Simulation summary

Calculations on SnS2 (R-3m) with HSE06+D3(BJ) yield a conventional cell volume (hexagonal axes) of 588.2 Å³ and a number of atoms in the cell of 27.
Calculations on Tc2YNaO6 (P21/m) with DFT (r2SCAN) yield a unit cell volume (Z = 2) of 228.6 Å³ and a volume per atom of 11.43 Å³.
Calculations on Tc3Ti (P4/mmm) with DFT (r2SCAN) yield a unit cell volume (Z = 1) of 58.08 Å³.
Calculations on AgAu (P-6m2) with MACE-MPA-0 (machine-learned potential) yield a cell volume V (Z = 1) of 35.90 Å³.